Computed values

PBEsol+DMFT run on Mg2VBr6 (C2/m), atomically thin sheet, 1-layer slab finished: largest persistent d-electron local moment in the paramagnet = 2.990 μ_B, maximum instantaneous local moment of a d shell = 3.072 μ_B
PBEsol+DMFT run on TiSTe (R-3m) finished: largest persistent d-electron local moment in the paramagnet = 0.104 μ_B, maximum instantaneous local moment of a d shell = 1.512 μ_B, mass enhancement m*/m = 1.157
PBEsol+DMFT run on Cr2Mn, (0001) surface slab, thickness ≈ 12 Å, indexed as {111} in the underlying cubic cell, Mo substituted for the outermost Cr finished: largest persistent d-electron local moment in the paramagnet = 0.735 μ_B, maximum instantaneous local moment of a d shell = 2.108 μ_B, mass enhancement m*/m = 1.439
PBEsol+DMFT run on perovskite-type Mn4C (Pm-3m), +3.6% uniaxial strain along [001], other dimensions held finished: largest persistent d-electron local moment in the paramagnet = 3.024 μ_B, maximum instantaneous local moment of a d shell = 3.390 μ_B
PBEsol+DMFT run on MoPd2 (Immm) finished: largest persistent d-electron local moment in the paramagnet = 0.179 μ_B, maximum instantaneous local moment of a d shell = 1.841 μ_B, mass enhancement m*/m = 1.151
PBEsol+DMFT run on Co4PdPt5Ni2 (P1) finished: largest persistent d-electron local moment in the paramagnet = 1.517 μ_B, maximum instantaneous local moment of a d shell = 1.882 μ_B, mass enhancement m*/m = 2.999
PBEsol+DMFT run on Li2NiO2, (0001) surface slab, thickness ≈ 10 Å, Cu substituted for the outermost Li finished: largest persistent d-electron local moment in the paramagnet = 1.887 μ_B, maximum instantaneous local moment of a d shell = 1.917 μ_B
PBEsol+DMFT run on CaTi2O4 (Cmcm), P at the Ti position (P_{Ti}), 25% P-doped finished: largest persistent d-electron local moment in the paramagnet = 0.228 μ_B, maximum instantaneous local moment of a d shell = 1.318 μ_B